Simulation summary

## BaCa6O(AsO4)4 in R-3m
hybrid DFT (HSE06) results
theoretical smallest direct gap: 4.54 eV
bandgap calculated with spin–orbit coupling (SOC): 4.53 eV

## La3IrIn3Si2 in P-62m
DFT (r2SCAN) results
remark: metallic, and in good metals electrons carry most of the heat
K/G: 1.58
longitudinal sound velocity: 4.40 km s⁻¹
shear sound velocity: 2.58 km s⁻¹
mean sound speed: 2.86 km s⁻¹
θD: 295 K
glass limit of κ_lat: 0.64 W m-1 K-1

## SrAu2SnSe4 in I222
r2SCAN and r2SCAN+rVV10 results
electronic part of the relative permittivity (εel): 7.54
vibrational part of the static dielectric constant: 7.45
refr. index: 2.75
double refraction: 0.509
normal-incidence reflectivity from ε∞: 0.217
electronic polarizability: 36.2 Å³ per formula unit

## BaCaIr2N2 in P-4m2
DFT (r2SCAN) results
C11: 389 GPa
C12: 49.0 GPa
C13: 52.9 GPa
C33: 133 GPa
C44: 32.8 GPa
C66: 27.8 GPa

## Au3VSSe3 in R3m
PET-OMAD-S+D3(BJ) (machine-learned potential) results
G_VRH: 18.08 GPa
Hill Young's modulus EH: 47.16 GPa
elastic stiffness coefficient c11: 61.47 GPa
elastic stiffness coefficient c12: 25.99 GPa
elastic stiffness coefficient c13: 31.75 GPa
elastic stiffness coefficient c33: 59.99 GPa

## ScCoNi2B2 in Cccm
DFT (r2SCAN) results
remark: doubtful: the cell and its end members may not have kept one structure
formation energy referenced to the P6/mmm phases of ScCo3B2 and ScNi3B2: -19.05 meV/atom

## dinickel boride (Ni2B) in Fm-3m
DFT (r2SCAN) results
modulus of elasticity in shear: 83 GPa
Young modulus: 224 GPa

## Fe6Ga in R-3m
DFT (r2SCAN) results
mean atomic volume: 11.9 Å3/atom